{"formula": "HgCdMg2Te4", "sg": "P3m1", "xc": "DFT (PBEsol)", "unit cell volume [Å³]": 271.0, "number of formula units Z": 1}
{"formula": "SnIn6Pt2Pr", "sg": "I4/mmm", "xc": "r2SCAN+rVV10", "cell volume [Å³]": 465.0, "number of atoms in the cell": 20, "volume per atom [Å³]": 23.25}
{"formula": "NiPtCoFe", "sg": "Pmmm", "xc": "EAM (force field)", "cell volume V (4 atoms) [Å³]": 46.91}
{"formula": "Ti3Se", "sg": "Cmcm", "xc": "DFT (PBEsol)", "unit cell volume [Å³]": 252.9, "number of formula units Z": 4}